Compound  Space group  System  Method  Result
AgCu2GaTe4  No. 121  biaxial ε∥ = +2%, (001) plane  DFT-LDA  near-Fermi-level density of states (DOS, window half-width ≈ 0.2 eV) 0.596 states/eV per atom
iron(II) sulfide (FeS)  No. 129  -  r2SCAN+D3(BJ)  near-Fermi-level density of states (DOS, window half-width ≈ 0.2 eV) 0.449 states/eV per atom; Fermi-surface average of vF 3.547 10⁵ m/s
Ta3Cr2Mo4  No. 164  ε_[1-100] = +1.5%, uniaxial  optPBE-vdW  near-Fermi-level density of states (DOS, window half-width ≈ 0.2 eV) 0.614 states/eV per atom
Y3Co2Ga  P4/mmm  -2.25% biaxial strain in the (001) plane, other dimensions held  DFT (r2SCAN)  near-Fermi-level density of states (DOS, window half-width ≈ 0.2 eV) 0.480 states/eV per atom; degree of spin polarisation around EF -3.58 %; largest on-site spin moment 1.398 Bohr magnetons; mean in-plane stress (negative in compression) -4.085 GPa
Sc3Ga4Ge2  No. 189  -  HSE12  near-Fermi-level density of states (DOS, window half-width ≈ 0.2 eV) 0.297 states/eV per atom
Hf2TaNi  No. 123  -  DFT (PBEsol)  near-Fermi-level density of states (DOS, window half-width ≈ 0.2 eV) 0.782 states/eV per atom; Fermi-surface average of vF 3.648 10⁵ m/s; polycrystalline shear modulus in the Voigt-Reuss-Hill approximation 47.25 GPa; VRH-averaged elastic modulus E 129.0 GPa; elastic modulus C11 242.3 GPa; elastic modulus C12 94.73 GPa
Mg2Sc2Ta  No. 139  -  hybrid DFT (HSE06)  near-Fermi-level density of states (DOS, window half-width ≈ 0.2 eV) 0.619 states/eV per atom
(110)-oriented TiRu5Al4 surface  No. 123  film 4.2 angstroms in thickness  HISS  near-Fermi-level density of states (DOS, window half-width ≈ 0.2 eV) 0.479 states/eV per atom
Mn3Rh  Pm-3m  +2.25% biaxial strain in the (001) plane  GW (G0W0 from PBE)  near-Fermi-level density of states (DOS, window half-width ≈ 0.2 eV) 1.371 states/eV per atom; degree of spin polarisation around EF 13.41 %
Y4HfRh5  P4/mmm  (110) surface, 9.4 Å film  r2SCAN+D3(BJ)  near-Fermi-level density of states (DOS, window half-width ≈ 0.2 eV) 0.645 states/eV per atom
(110)-oriented L21 HfPd2Al surface  -  film 4.5 angstroms in thickness  DFT (PBEsol)  near-Fermi-level density of states (DOS, window half-width ≈ 0.2 eV) 0.957 states/eV per atom
(10-10)-oriented Sc4PdCu2Ga surface  No. 166  film 4.0 angstroms in thickness  DFT (PBEsol)  near-Fermi-level density of states (DOS, window half-width ≈ 0.2 eV) 1.123 states/eV per atom